Calculated properties

With r²SCAN + spin-orbit coupling, we obtain for hole-type charge carriers in In2SiS3 [P-1] a Seebeck coefficient at 300 K (doping 1e+18 per cm³) of 543 μV/K, a Seebeck coefficient at 300 K (doping 1e+19 per cm³) of 347 μV/K, a Seebeck coefficient at 300 K (doping 1e+20 per cm³) of 167 μV/K and a Seebeck coefficient at 300 K (doping 1e+21 per cm³) of 49 μV/K.
With HSE06 + spin-orbit coupling, we obtain for n-type carriers in GaO [P4_12_12] a Seebeck coefficient at 300 K (doping 1e+18 per cm³) of -599 μV/K, a Seebeck coefficient at 300 K (doping 1e+19 per cm³) of -402 μV/K, a Seebeck coefficient at 300 K (doping 1e+20 per cm³) of -216 μV/K and a Seebeck coefficient at 300 K (doping 1e+21 per cm³) of -82 μV/K.
Calculations on n-type carriers in calcite-type ScBO3 with HSE06 + spin-orbit coupling yield a Seebeck coefficient at 300 K (doping 1e+18 per cm³) of -632 μV/K, a Seebeck coefficient at 300 K (doping 1e+19 per cm³) of -434 μV/K, a Seebeck coefficient at 300 K (doping 1e+20 per cm³) of -241 μV/K and a Seebeck coefficient at 300 K (doping 1e+21 per cm³) of -85 μV/K.
Calculations on holes in Cs2Li2GeO4 [P-1] with HSE06 + spin-orbit coupling (remark: The holes are so heavy that they may hop rather than move in bands, which the calculation assumes) yield a Seebeck coefficient at 300 K (doping 1e+18 per cm³) of 703 μV/K, a Seebeck coefficient at 300 K (doping 1e+19 per cm³) of 505 μV/K, a Seebeck coefficient at 300 K (doping 1e+20 per cm³) of 308 μV/K and a Seebeck coefficient at 300 K (doping 1e+21 per cm³) of 123 μV/K.
Calculations on hole-type charge carriers in TeO3 [Pnna] with HSE06 + spin-orbit coupling yield a Seebeck coefficient at 300 K (doping 1e+18 per cm³) of 652 μV/K, a Seebeck coefficient at 300 K (doping 1e+19 per cm³) of 454 μV/K, a Seebeck coefficient at 300 K (doping 1e+20 per cm³) of 261 μV/K and a Seebeck coefficient at 300 K (doping 1e+21 per cm³) of 105 μV/K.
Calculations on n-type carriers in CaTiN2 [Pmmn] with r²SCAN + spin-orbit coupling (remark: The undoped crystal's own electrons and holes change the coefficient by 10 μV/K or more up to 10¹⁸ per cm³ at 900 K, and the second set's often at heavier doping and lower temperature too. Those values hang on the gap, and on giving electrons and holes the same relaxation time. r2SCAN usually makes a gap too narrow. HSE06 gives these bands a gap of 1.84 eV) yield a Seebeck coefficient at 300 K (doping 1e+18 per cm³) of -472 μV/K, a Seebeck coefficient at 300 K (doping 1e+19 per cm³) of -274 μV/K and a Seebeck coefficient at 300 K (doping 1e+20 per cm³) of -87 μV/K.
Calculations on hole-type charge carriers in K2H7P3O9 [P-1] with r²SCAN + spin-orbit coupling (remark: The holes are so heavy that they may hop rather than move in bands, which the calculation assumes) yield a Seebeck coefficient at 300 K (doping 1e+18 per cm³) of 775 μV/K, a Seebeck coefficient at 300 K (doping 1e+19 per cm³) of 576 μV/K, a Seebeck coefficient at 300 K (doping 1e+20 per cm³) of 378 μV/K and a Seebeck coefficient at 300 K (doping 1e+21 per cm³) of 176 μV/K.
Calculations on n-type carriers in SrAgSeF [P4/nmm] with r²SCAN + spin-orbit coupling yield a Seebeck coefficient at 300 K (doping 1e+18 per cm³) of -342 μV/K, a Seebeck coefficient at 300 K (doping 1e+19 per cm³) of -160 μV/K and a Seebeck coefficient at 300 K (doping 1e+20 per cm³) of -46 μV/K.
With HSE06 + spin-orbit coupling, we obtain for n-type carriers in omeiite (OsAs2) a Seebeck coefficient at 300 K (doping 1e+18 per cm³) of -530 μV/K, a Seebeck coefficient at 300 K (doping 1e+19 per cm³) of -334 μV/K, a Seebeck coefficient at 300 K (doping 1e+20 per cm³) of -154 μV/K and a Seebeck coefficient at 300 K (doping 1e+21 per cm³) of -62 μV/K.
With HSE06 + spin-orbit coupling, we obtain for electrons in Ti2InC [P63/mmc] a Seebeck coefficient at 300 K (doping 1e+21 per cm³) of 7 μV/K.
Calculations on holes in Ba2SrWO6 [R-3] with r²SCAN + spin-orbit coupling yield a Seebeck coefficient at 300 K (doping 1e+18 per cm³) of 817 μV/K, a Seebeck coefficient at 300 K (doping 1e+19 per cm³) of 618 μV/K, a Seebeck coefficient at 300 K (doping 1e+20 per cm³) of 420 μV/K and a Seebeck coefficient at 300 K (doping 1e+21 per cm³) of 218 μV/K.
Calculations on hole-type charge carriers in SrCaZnAsP [Cmc2_1] with r²SCAN + spin-orbit coupling (remark: The undoped crystal's own electrons and holes change the coefficient by 10 μV/K or more up to 10¹⁸ per cm³ at 900 K, and the second set's often at heavier doping and lower temperature too. Those values hang on the gap, and on giving electrons and holes the same relaxation time. r2SCAN usually makes a gap too narrow. HSE06 gives these bands a gap of 1.39 eV) yield a Seebeck coefficient at 300 K (doping 1e+18 per cm³) of 428 μV/K, a Seebeck coefficient at 300 K (doping 1e+19 per cm³) of 243 μV/K, a Seebeck coefficient at 300 K (doping 1e+20 per cm³) of 104 μV/K and a Seebeck coefficient at 300 K (doping 1e+21 per cm³) of 40 μV/K.